DFT results

Compound & System & Functional & Remark & Vertical CTL (-1 → -2) vs. VBM [eV] & Vertical transition level (-1 → -2), depth below the conduction band minimum [eV] & Vertical CTL (-2 → -1) vs. VBM [eV] & Vertical transition level (-2 → -1), depth below the conduction band minimum [eV] \\
\hline
a-SiO2 & Co replacing Si, mean over sites & HSE06 & this method missed its lab check; a learned potential made the glass; HSE06 spreads holes too much in silica & 6.85 & 0.64 & 4.47 & 3.02 \\